Hf2ZnSb3 in #115
functional: r2SCAN
interband contribution to ε_2 at 3 eV: 15
interband contribution to ε_2 at 5 eV: 15

BaSrGa2 in #123
functional: r2SCAN
interband contribution to ε_2 at 0.5 eV: 29
interband contribution to ε_2 at 0.75 eV: 25
interband contribution to ε_2 at 1 eV: 24
interband contribution to ε_2 at 1.25 eV: 20
interband contribution to ε_2 at 1.5 eV: 19
interband contribution to ε_2 at 2 eV: 14

Ca3Zn4Si4 in #71
functional: r2SCAN
interband contribution to ε_2 at 0.5 eV: 12
interband contribution to ε_2 at 0.75 eV: 14
interband contribution to ε_2 at 1 eV: 13
interband contribution to ε_2 at 1.25 eV: 14
interband contribution to ε_2 at 1.5 eV: 16
interband contribution to ε_2 at 2 eV: 25

Au8Ga2Ge in #12
functional: r2SCAN
interband contribution to ε_2 at 3 eV: 8.7
interband contribution to ε_2 at 5 eV: 5.4

Nb2Ni9Zn in #123
functional: r2SCAN
interband contribution to ε_2 at 0.5 eV: 15
interband contribution to ε_2 at 0.75 eV: 39
interband contribution to ε_2 at 1 eV: 57
interband contribution to ε_2 at 1.25 eV: 67
interband contribution to ε_2 at 1.5 eV: 51
interband contribution to ε_2 at 2 eV: 40

BaAu2In2 in #12
functional: r2SCAN
interband contribution to ε_2 at 0.5 eV: 44
interband contribution to ε_2 at 0.75 eV: 36
interband contribution to ε_2 at 1 eV: 38
interband contribution to ε_2 at 1.25 eV: 32
interband contribution to ε_2 at 1.5 eV: 23
interband contribution to ε_2 at 2 eV: 11

EuInN in #129
functional: r2SCAN
interband contribution to ε_2 at 0.5 eV: 32
interband contribution to ε_2 at 0.75 eV: 32
interband contribution to ε_2 at 1 eV: 23
interband contribution to ε_2 at 1.25 eV: 15
interband contribution to ε_2 at 1.5 eV: 9.0
interband contribution to ε_2 at 2 eV: 4.9

SrAu2GaAl in P4/nmm
functional: r2SCAN
interband contribution to ε_2 at 3 eV: 6.8
interband contribution to ε_2 at 5 eV: 5.5

SrRhIrB2 in #119
functional: r2SCAN
interband contribution to ε_2 at 3 eV: 7.7
interband contribution to ε_2 at 5 eV: 6.8

Y4InAlO in #63
functional: r2SCAN
interband contribution to ε_2 at 0.5 eV: 24
interband contribution to ε_2 at 0.75 eV: 37
interband contribution to ε_2 at 1 eV: 35
interband contribution to ε_2 at 1.25 eV: 36
interband contribution to ε_2 at 1.5 eV: 21
interband contribution to ε_2 at 2 eV: 13